Within WC, CaLaNS in R3m (remark: doubtful: it includes the strain energy of another functional's geometry) is found to have a heat of formation of -1.93 eV per atom.
Within DFT-r2SCAN, Lu4Os7Ge6 in Im-3m is found to have a mean atoms-in-molecules (AIM) basin volume for Lu of 12.8 Å^3, a mean atoms-in-molecules (AIM) basin volume for Os of 19.3 Å^3 and a mean atoms-in-molecules (AIM) basin volume for Ge of 15.8 Å^3.
Within r2SCAN with HSE06's shift, amorphous 52B2O3-48Al2O3 (mol%) (remark: a learned potential made the glass) is found to have a computed optical band gap Eg from the Tauc plot of 6.682 eV and an optical constant n at 633 nm of 1.571.
Within DFT-r2SCAN, the (10-17) surface of PrPaC2 in R-3m is found to have a surface energy of 1.21 J/m^2.
YSn in Cmcm was studied in DFT-r2SCAN, where its density of states at the Fermi level with spin-orbit coupling equals 0.53 per eV per atom.
Hf3CoAl3Si2 in P-62m was studied in DFT-r2SCAN, where its number of electrons in occupied 3p states per Si atom equals 3.0 and its band center ε_3p − EF of occupied Si states equals -3.97 eV.
Ti3In in Pm-3n was studied in DFT-r2SCAN, where its ε2^inter(0.5 eV) equals 82, its ε2^inter(0.75 eV) equals 58, its ε2^inter(1 eV) equals 45, its ε2^inter(1.25 eV) equals 36, its ε2^inter(1.5 eV) equals 27 and its ε2^inter(2 eV) equals 22.
BaY2O4 (barium yttrium oxide) in Cmcm was studied in DFT-HSE06, where its computed VBM–CBM gap equals 4.41 eV.
Se vacancy in Mg3Te2Se in Cc was studied in r2SCAN+rVV10 with HSE06 band edges (remark: further charges may be stable), where its zero-phonon line energy E_ZPL for capture of an electron by the defect with charge +2 equals 1.67 eV, its Franck–Condon shift for electron capture at charge +2 equals 1.01 eV, its average phonon energy for electron capture in charge state +2 equals 13 meV, its lower limit of the Huang-Rhys parameter for electron capture at q = +2 equals 79.7, its classical electron capture barrier for charge state +2 equals 0.11 eV and its luminescence peak if a centre of charge +2 captures an electron radiatively equals 0.66 eV.
LaAlSi2(10-12) in P-3m1 (outermost layer Al, subsurface LaSi2) was studied in DFT-r2SCAN, where its isotropic surface stress f (tensile positive) equals 0.8 N/m.
LaMgCu4 in F-43m was studied in DFT-r2SCAN, where its optical reflectivity R at 450 nm equals 52 %, its optical reflectivity R at 550 nm equals 57 %, its optical reflectivity R at 633 nm equals 63 % and its optical reflectivity R at 650 nm equals 65 %.
Within DFT-r2SCAN, wurtzite-derived Zn3MoN4 is found to have a dNN(Mo–N) of 1.85 Å and a dNN(Zn–N) of 2.02 Å.
1T-silicon ditelluride was studied in r2SCAN+rVV10, where its heat of formation equals 0.04 eV per atom.
Nb2Te3S in P3m1 was studied in r2SCAN+rVV10, where its mean Bader charge on niobium atoms equals 1.33 e, its mean Bader charge on tellurium atoms equals -0.56 e and its mean Bader charge on sulfur atoms equals -0.98 e.
Within DFT-r2SCAN, SrCa4Au2 in P21/m is found to have a mean atoms-in-molecules (AIM) basin volume for Sr of 26.7 Å^3, a mean atoms-in-molecules (AIM) basin volume for Ca of 21.6 Å^3 and a mean atoms-in-molecules (AIM) basin volume for Au of 57.9 Å^3.
Within DFT-r2SCAN, HfZr2InC in P4/mmm is found to have a perceptual lightness L* of 75, a CIE a* of 1, a CIELAB b* of -11 and a C* of 11.
Within r2SCAN+rVV10, C20H26CoF8N4O10 in P-1 is found to have a mean Bader charge on nitrogen atoms of -1.34 e, a mean Bader charge on hydrogen atoms of 0.19 e, a mean Bader charge on cobalt atoms of 1.45 e, a mean Bader charge on carbon atoms of 0.85 e, a mean Bader charge on oxygen atoms of -1.25 e and a mean Bader charge on fluorine atoms of -0.67 e.
LaCuSn3 in Cmmm was studied in DFT-r2SCAN, where its number of electrons in occupied 5d states per La atom equals 2.3, its band center ε_5d − EF of occupied La states equals -2.47 eV, its number of electrons in occupied 4f states per La atom equals 0.2, its band center ε_4f − EF of occupied La states equals -1.60 eV, its number of electrons in occupied 3d states per Cu atom equals 9.7 and its band center ε_3d − EF of occupied Cu states equals -3.93 eV.
amorphous 55.6TiO2-33.3HfO2-11.1La2O3 (mol%) was studied in r2SCAN+rVV10 (remark: a learned potential made the glass), where its electronic dielectric constant equals 4.84 and its static relative permittivity equals 23.7.
InSc2Zr in P4/mmm was studied in DFT-PBEsol, where its product of resistivity and electron mean free path, averaged over directions equals 13.71 10⁻¹⁶ Ω m², its ρ0λ within the basal plane equals 10.93 10⁻¹⁶ Ω m², its product of resistivity and electron mean free path along the c direction equals 27.93 10⁻¹⁶ Ω m², its Poisson's ratio (Voigt–Reuss–Hill average) equals 0.257, its longitudinal wave speed cL in a polycrystal equals 4.971 km s⁻¹ and its vt (polycrystal) equals 2.844 km s⁻¹.
Within vdW-DF-cx, ZrTaGa4Al6 in I-42m (remark: doubtful: it includes the strain energy of another functional's geometry) is found to have an alloy formation enthalpy from the P-4m2 parent compounds TaGa2Al3 and ZrGa2Al3 of 5.529 meV per atom.
A missing zinc atom in RbNaZn2P2 in P-3m1 was studied in DFT-HSE06, where its (2+/1-) transition level above the valence band equals 0.37 eV, its (2+/1-) transition level below the conduction band equals 1.24 eV, its (1-/2-) double acceptor level above the valence band equals 0.88 eV and its (1-/2-) double acceptor level below the conduction band equals 0.73 eV.
MgZr2In3 in Cmmm was studied in DFT-r2SCAN, where its shear modulus of elasticity equals 53.5 GPa, its Young's modulus (Y) equals 133 GPa, its Poisson's ratio ν equals 0.24, its mass density equals 7.01 g cm⁻³, its hydrostatic bulk modulus equals 86.3 GPa and its universal anisotropy equals 0.42.
Sn3AsTe2(110) in I4/mmm (12.1 Å slab) was studied in DFT (LDA), where its surface energy equals 0.29 J/m^2.
Within DFT-r2SCAN, ZrCoGe2 in P4/nmm is found to have a shear modulus of elasticity of 84.2 GPa, a Young's modulus (Y) of 204 GPa, a Poisson's ratio ν of 0.21, a mass density of 7.59 g cm⁻³, a hydrostatic bulk modulus of 118 GPa and a universal anisotropy of 0.42.
Ca3SnTe4 in P4/mmm was studied in GW (G0W0@r2SCAN), where its computed VBM–CBM gap equals 1.11 eV.
OsGe2 (osmium digermanide) in C2/m was studied in PET-OMat (a learned potential that was trained on PBE), at its own relaxed structure and not DFT's, where its heat of formation equals -0.08 eV per atom.
Within r2SCAN+rVV10, Fr5Br4Cl in Immm is found to have a hull distance of 56 meV per atom, a mass density of 5.00 g cm⁻³ and a formation energy with SOC of -1.992 eV per atom.
Na4HgP2 in R-3m was studied in DFT-PBEsol (remark: doubtful), where its static k value equals 9.8.
Y5AgAu2 in I4/mcm was studied in DFT-r2SCAN, where its Y 4d partial density of states at the Fermi level per eV per Y atom equals 1.11, its Ag 4d partial density of states at the Fermi level per eV per Ag atom equals 0.051 and its Au 5d partial density of states at the Fermi level per eV per Au atom equals 0.076.
Ba6SeS5 in C2/m was studied in r2SCAN+rVV10, where its vibrational free energy F_vib at T = 50 K equals 23 meV per atom, its vibrational free energy F_vib at T = 100 K equals 17 meV per atom, its vibrational free energy F_vib at T = 200 K equals -8 meV per atom, its vibrational free energy F_vib at T = 298 K equals -44 meV per atom, its vibrational free energy F_vib at T = 600 K equals -199 meV per atom and its vibrational free energy F_vib at T = 1000 K equals -465 meV per atom.
Within HISS, Sc4Hf2TlIn in P4/mmm ((1+1) SL) is found to have an average volume per atom of 23.2 Å^3/atom.